Simulation summary

Q: What does PBE give for hexagonal Dy3V13C2 [P6/mmm]?
A: The cell volume (Z = 1) is 276.1 Å³.

Task: estimate the r2SCAN+U result for triclinic FeO [P-1].
Answer: cell volume 439.6 Å³ and number of formula units Z 10

Q: What does r2SCAN+U give for monoclinic BaCuInF7 [C2/c]?
A: The unit cell volume (Z = 4) is 567.6 Å³.

Task: estimate the r2SCAN result for orthorhombic Ba7Ge6 [Pnma].
Answer: volume of the conventional unit cell 1833 Å³ and number of formula units Z 4

Q: What does PET-MAD-S 1.6 (machine-learned potential) give for orthorhombic Au2ZnAl2 [Pmmn]?
A: The cell volume (10 atoms) is 172.4 Å³.

Q: What does r2SCAN+U+rVV10 give for monoclinic PbTiO2 [C2/m]?
A: The conventional cell volume (Z = 40) is 2640 Å³.

Q: What does PET-MAD-S 1.6 (machine-learned potential) give for rhombohedral KGeI3 [R3m]?
A: The cell volume V (hexagonal axes, Z = 3) is 659.8 Å³.

Task: estimate the r2SCAN result for rhombohedral GdBiO3 [R-3].
Answer: unit-cell volume (hexagonal axes, 30 atoms) 476.7 Å³

Q: What does PBEsol give for SbNbO4 [Cmmm]?
A: The cell volume V is 158.9 Å³, the number of formula units Z is 2 and the volume per atom is 13.24 Å³.

Q: What does PBE give for trigonal BaMg2P2 [P-3m1]?
A: The unit cell volume (5 atoms) is 127.0 Å³.

Task: estimate the PBE result for trigonal YGaAlN3 [P3m1].
Answer: volume of the conventional unit cell 65.93 Å³ and number of formula units Z 1

Task: estimate the PET-OMAD-S (machine-learned potential) result for tetragonal AgSn4Se5 [I4/m].
Answer: cell volume (20 atoms) 491.8 Å³

Task: estimate the HSE06 result for tetragonal CdZnGe2Sb4 [I-4].
Answer: unit cell volume (16 atoms) 481.2 Å³

Q: What does TPSS give for cubic Hg3Zn [Pm-3m]?
A: The unit cell volume is 86.17 Å³, the number of atoms in the cell is 4 and the volume per atom is 21.54 Å³.

Q: What does optB88-vdW give for hexagonal LaPt4Zn [P-6m2]?
A: The unit cell volume is 114.1 Å³ and the number of formula units Z is 1.

Task: estimate the MACE-MPA-0 (machine-learned potential) result for orthorhombic Mg3RhGa2 [Immm] (remark: doubtful: it relaxed to a cell whose proportions differ from the given one's by over 8%).
Answer: unit cell volume 219.6 Å³ and number of atoms in the cell 12